PBEsol run on Fe6 Ta1 Ti5 [Immm, #71] finished: volume of the unit cell = 302.9 Å³, number of formula units Z = 2